[DFT-HSE06] amorphous Si3N4, Na on Si's site, mean over sites (remark: this method failed its lab check in oxides; a learned potential made the glass): transition level above valence band (-1/-2) = 2.09 eV, transition level below conduction band (-1/-2) = 2.12 eV, transition level above valence band (-2/-3) = 2.25 eV, transition level below conduction band (-2/-3) = 1.96 eV, transition level above valence band (-1/-3) = 2.17 eV, transition level below conduction band (-1/-3) = 2.04 eV
[DD-RSH-CAM] orthorhombic copper zinc silicon selenide, Cu vacancy defect: transition level above valence band (0/-1) = 0.07 eV, transition level below conduction band (0/-1) = 2.32 eV
[r²SCAN with HSE06 band edges] clinopyroxene zinc metasilicate, Cl dopant on an O site, 8f site, fractional coordinates 0.12, 0.26, 0.13: transition level above valence band (+1/0) = 4.80 eV, transition level below conduction band (+1/0) = 0.74 eV
[DFT-HSE06] triclinic C21H14BrClN2 (space group P-1), H vacancy defect, 2i site at (0.3, 0.9, 0.09) (remark: further charges may be stable): transition level above valence band (+1/0) = 0.78 eV, transition level below conduction band (+1/0) = 3.23 eV, transition level above valence band (0/-1) = 3.23 eV, transition level below conduction band (0/-1) = 0.79 eV
[DFT-HSE06] rhombohedral ScSb3Te6 (space group R-3m), Mg dopant on a Sc site: transition level above valence band (0/-1) = 0.00 eV, transition level below conduction band (0/-1) = 1.02 eV
[r²SCAN with HSE06 band edges] InNbO4 (space group C2/m), W on Nb's site (remark: further charges may be stable): transition level above valence band (+1/0) = 3.98 eV
[PBE0] hexagonal lanthanum sesquioxide, complex of a N dopant on an O site and a Si dopant on a La site (remark: N_O–Si_La(+5) may not be converged): transition level above valence band (+5/+3) = 2.10 eV
[DFT-HSE06] orthorhombic CdSbS2Cl (space group Pnma), Fe dopant on a Sb site: transition level above valence band (0/-1) = 0.83 eV, transition level below conduction band (0/-1) = 1.58 eV
[DFT-HSE06] orthorhombic Si2(CN2)N2 (space group Aea2), O dopant on a N site, Wyckoff 8b, (x, y, z) = (0.03, 0.09, 0.06): transition level above valence band (+1/0) = 2.81 eV, transition level below conduction band (+1/0) = 2.98 eV, transition level above valence band (0/-1) = 3.88 eV, transition level below conduction band (0/-1) = 1.91 eV
[DFT-HSE06] monoclinic Ba2BiSbO6, O vacancy defect, 4i site at (0.27, 0, 0.21): transition level above valence band (+2/0) = 1.49 eV, transition level below conduction band (+2/0) = 1.32 eV, transition level above valence band (0/-1) = 2.58 eV, transition level below conduction band (0/-1) = 0.23 eV, transition level above valence band (-1/-2) = 2.62 eV, transition level below conduction band (-1/-2) = 0.19 eV
[DFT-HSE06] InAlAs2 (space group R3m), As on In's site: transition level above valence band (+2/+1) = 0.39 eV, transition level below conduction band (+2/+1) = 0.99 eV, transition level above valence band (+1/0) = 0.75 eV, transition level below conduction band (+1/0) = 0.63 eV
[r²SCAN with HSE06 band edges] MgZn7Se8 (space group F-43m), Zn vacancy, site 4b at 0.5 0.5 0.5: transition level above valence band (-1/-2) = 1.10 eV, transition level below conduction band (-1/-2) = 1.39 eV